Calculated properties

r2SCAN+rVV10 gives Bi3Se4Br in C2/m (at a temperature of 300 K) a median group velocity vg of the heat carriers in the direction of maximum thermal conductivity of 0.95 km/s and a median relaxation time of heat-carrying phonons along the highest-κ direction of 7.2 ps.
r2SCAN with HSE06 band edges predicts that a molybdenum interstitial defect (Mo(i)) in baddeleyite-type hafnium oxide (Δμ at the growth limit of lowest defect ΔHf) (remark: further charges may be stable) has an E_form (EF at midgap) of 4.34 eV.
r2SCAN+rVV10 predicts that RbCdBr3 (rubidium cadmium bromide) in Pnma has a specific heat capacity at constant volume cV (T = 298 K) of 0.280 J/(g K).
r2SCAN+U and HSE06 gives Na4NiTeO6 in P-1 a highest polar longitudinal optical phonon frequency of 700 cm-1.
GAM predicts that EuTaO4 in C2/c has a density of electronic states g(E) within roughly 0.4 eV on either side of the Fermi level of 1.103 states/eV per atom, a DOS spin polarization near EF of 96.21 % and a largest local magnetic moment (spin contribution) of 6.243 μ_B.
r2SCAN+rVV10 gives the neutral indium vacancy (V(In)) in In8SbAs7 in F-43m (Wyckoff 16e, x = 0.13, y = 0.13, z = 0.13, indium-rich growth conditions) an unrelaxed formation energy E_f of 3.94 eV.
r2SCAN+rVV10 gives C13H22SSi2 in P-1 an elastic tensor component C45 of 0.6 GPa, an elastic tensor component C46 of -0.6 GPa and an elastic tensor component C56 of 0.7 GPa.
r2SCAN+rVV10 predicts that trigonal PtSe2 (0001) grown on trigonal La2O2S (01-11) has a closest atomic contact across the interface of 2.94 Å and an interface dipole (ID) of 0.56 eV.
r²SCAN predicts that ThPdIn in P-62m (remark: metallic, and in good metals electrons carry most of the heat) has a B/G of 2.67, a compressional wave velocity of 3.87 km/s, a S-wave velocity VS of 1.93 km/s, an average sound velocity of 2.17 km/s, a Debye temperature TD of 226 K and a theoretical minimum κL of 0.53 W m⁻¹ K⁻¹.
HSE gives the (010) surface of K4Fe2O5 in P21/c (ending in O over O and KFe, from the bulk band edges) a surface electron affinity (EA) of 0.32 eV.
r2SCAN with spin–orbit coupling gives free holes in hexagonal diamond silicon (remark: The undoped crystal's own electrons and holes change the coefficient by 10 μV/K or more up to 10¹⁸ per cm³ at 600 K and up to 10¹⁹ at 900 K, and the second set's often at heavier doping and lower temperature too. Those values, of which some even have their sign reversed, hang on the gap, and on giving electrons and holes the same relaxation time. r2SCAN usually makes a gap too narrow. HSE06 gives these bands a gap of 0.95 eV) a S at carrier concentration 1e+18 cm⁻³ and T = 600 K of 474 μV/K, a S at carrier concentration 1e+19 cm⁻³ and T = 600 K of 331 μV/K, a S at carrier concentration 1e+20 cm⁻³ and T = 600 K of 152 μV/K and a S at carrier concentration 1e+21 cm⁻³ and T = 600 K of 50 μV/K.
r²SCAN gives ZrTi2SnC in P4/mmm an abs(CQ) for Ti of 71.0 MHz, a highest Ti NQR frequency of 15.0 MHz, a main component Vzz of the EFG tensor at Sn of 7.13 ×10²¹ V/m², a Sn-site field-gradient asymmetry parameter of 0.11, a main component Vzz of the EFG tensor at C of 0.67 ×10²¹ V/m² and a C-site field-gradient asymmetry parameter of 0.02.
r2SCAN+U predicts that FeB2O4 in P-1 has an elastic tensor component C44 of 70.6 GPa, an elastic tensor component C55 of 126 GPa, an elastic tensor component C66 of 91.5 GPa, an elastic tensor component C14 of -22.1 GPa, an elastic tensor component C15 of 2.2 GPa and an elastic tensor component C16 of -3.3 GPa.
r²SCAN predicts that CaLaAu10 in Pmmm has a Drude plasma energy ħΩ_p of 5.03 eV, a square root of the mean-square Fermi velocity of 7.18 ×10⁵ m/s, a product of electrical resistivity ρ and carrier mean free path λ of 15.1 ×10⁻¹⁶ Ω m², a smallest intraband plasma frequency of 3.65 eV, a highest plasma frequency ωp in any direction of 6.81 eV and a resistivity–mean free path product along the best axis of 8.92 ×10⁻¹⁶ Ω m².
r²SCAN predicts that Zn2SiO4 (zinc silicate) in P-3m1 has a heat of formation of -2.13 eV atom⁻¹. When Zn2SiO4 (willemite, R-3) is measured, the formation enthalpy is -1584 kJ/mol, or -2.345 eV/atom (298 K).
r2SCAN+U gives CoTiF6 in R-3 a first moment of the normalized cobalt partial phonon density of states of 216 cm-1, a first moment of the normalized titanium partial phonon density of states of 366 cm-1 and a first moment of the normalized fluorine partial phonon density of states of 298 cm-1.